{"formula": "AlB (aluminum boride)", "sg": "#160", "xc": "DFT-r2SCAN", "energy above the hull (EAH) [meV atom⁻¹]": 97, "energy of cohesion [eV atom⁻¹]": 4.84, "electronic DOS g(E_F) [per eV per atom]": 0.17, "γ_band [mJ/(mol K²)]": 0.80, "ρ_calc [g/cc]": 2.83}
{"formula": "Cu₂Se₃ (copper selenide)", "sg": "#166", "case": "on the lattice of Cu2Te3", "xc": "PBEsol+DMFT", "Sommerfeld coefficient γ [mJ/(mol K²)]": 6.610}
{"formula": "intermetallic Sc₂HfNi₉", "sg": "#194", "xc": "DFT-r2SCAN", "energy above the hull (EAH) [meV atom⁻¹]": 32, "energy of cohesion [eV atom⁻¹]": 5.09, "electronic DOS g(E_F) [per eV per atom]": 0.83, "γ_band [mJ/(mol K²)]": 23.5, "ρ_calc [g/cc]": 8.62, "SOC-corrected formation energy [eV atom⁻¹]": -0.401}
{"formula": "intermetallic Ba₆MgAu₂", "sg": "#71", "xc": "DFT-r2SCAN", "energy above the hull (EAH) [meV atom⁻¹]": 22, "energy of cohesion [eV atom⁻¹]": 2.69, "electronic DOS g(E_F) [per eV per atom]": 0.72, "γ_band [mJ/(mol K²)]": 15.21, "ρ_calc [g/cc]": 5.20, "SOC-corrected formation energy [eV atom⁻¹]": -0.380}
{"formula": "intermetallic Mn₂CoGa", "sg": "#44", "xc": "DFT-r2SCAN", "heat capacity at 50 K and constant volume [J/(mol K)]": 18.4, "heat capacity at 100 K and constant volume [J/(mol K)]": 55.6, "heat capacity at 200 K and constant volume [J/(mol K)]": 84.8, "heat capacity at 298 K and constant volume [J/(mol K)]": 92.4, "heat capacity at 600 K and constant volume [J/(mol K)]": 98.0, "heat capacity at 1000 K and constant volume [J/(mol K)]": 99.2}
{"formula": "BaPtTe (barium platinum telluride)", "sg": "#194", "xc": "r2SCAN+rVV10", "energy above the hull (EAH) [meV atom⁻¹]": 122, "energy of cohesion [eV atom⁻¹]": 4.90, "electronic DOS g(E_F) [per eV per atom]": 0.08, "γ_band [mJ/(mol K²)]": 0.57, "ρ_calc [g/cc]": 8.89, "SOC-corrected formation energy [eV atom⁻¹]": -1.244}
{"formula": "HfPt₅Ge (hafnium platinum germanide)", "sg": "#123", "xc": "DFT-r2SCAN", "energy above the hull (EAH) [meV atom⁻¹]": 0.0, "energy of cohesion [eV atom⁻¹]": 6.42, "electronic DOS g(E_F) [per eV per atom]": 0.12, "γ_band [mJ/(mol K²)]": 1.96, "ρ_calc [g/cc]": 17.88, "SOC-corrected formation energy [eV atom⁻¹]": -0.859}
{"formula": "intermetallic MgIn₁₄Sn", "sg": "#38", "xc": "DFT-r2SCAN", "energy of cohesion [eV atom⁻¹]": 2.41, "electronic DOS g(E_F) [per eV per atom]": 0.41, "γ_band [mJ/(mol K²)]": 15.4, "ρ_calc [g/cc]": 7.00, "SOC-corrected formation energy [eV atom⁻¹]": 0.002}
{"formula": "ordered Ta₂W₀.₅Mo₀.₅Ru", "sg": "#38", "xc": "PBEsol+DMFT", "Sommerfeld coefficient γ [mJ/(mol K²)]": 3.204}
{"formula": "Ca2Zn2Al", "sg": "C2/m", "xc": "DFT-r2SCAN", "energy above the hull (EAH) [meV atom⁻¹]": 24, "energy of cohesion [eV atom⁻¹]": 2.44, "electronic DOS g(E_F) [per eV per atom]": 0.55, "γ_band [mJ/(mol K²)]": 6.50, "ρ_calc [g/cc]": 3.38}
{"formula": "La4CuIn12", "sg": "Im-3m", "xc": "ab initio molecular dynamics (r2SCAN, at a learned potential's melting point)", "latent heat of melting from ab initio MD [kJ/mol]": 296, "ΔV_fus/V_solid [%]": 7.9, "volume of the solid at the calculated melting point from ab initio molecular dynamics [Å^3/atom]": 28.25, "DFT-MD liquid density ρ_L at the computed T_m [g/cc]": 6.40, "mean atomic D_liq at the calculated T_m (ab initio MD) [10⁻⁵ cm²/s]": 2.2, "AIMD density of states at the Fermi level of the liquid at the calculated melting point [per eV and atom]": 0.61}
{"formula": "intermetallic Ba₃Zn₄", "sg": "#71", "xc": "a learned potential, harmonic, at constant volume, without any electrons' part, on a structure that the potential relaxed and DFT didn't", "harmonic heat capacity at 298 K by a learned potential [J/(mol K)]": 172.2}
{"formula": "intermetallic BaRh₂Bi₂", "sg": "#11", "xc": "r2SCAN+rVV10", "energy above the hull (EAH) [meV atom⁻¹]": 16, "energy of cohesion [eV atom⁻¹]": 4.32, "electronic DOS g(E_F) [per eV per atom]": 0.55, "γ_band [mJ/(mol K²)]": 6.45, "ρ_calc [g/cc]": 10.23, "SOC-corrected formation energy [eV atom⁻¹]": -0.481}
{"formula": "CrV₃Se₆ (chromium vanadium selenide)", "sg": "#146", "xc": "DFT-r2SCAN", "energy above the hull (EAH) [meV atom⁻¹]": 53, "energy of cohesion [eV atom⁻¹]": 4.18, "electronic DOS g(E_F) [per eV per atom]": 0.69, "γ_band [mJ/(mol K²)]": 16.2, "ρ_calc [g/cc]": 5.60}
{"formula": "Mn4NiAl5", "sg": "P4/mmm", "xc": "DFT-r2SCAN", "energy above the hull (EAH) [meV atom⁻¹]": 5, "energy of cohesion [eV atom⁻¹]": 3.94, "electronic DOS g(E_F) [per eV per atom]": 0.38, "γ_band [mJ/(mol K²)]": 9.1, "ρ_calc [g/cc]": 5.12}
{"formula": "intermetallic VRuPd", "sg": "#36", "xc": "DFT-r2SCAN", "energy above the hull (EAH) [meV atom⁻¹]": 78, "energy of cohesion [eV atom⁻¹]": 5.24, "electronic DOS g(E_F) [per eV per atom]": 0.66, "γ_band [mJ/(mol K²)]": 4.71, "ρ_calc [g/cc]": 10.3}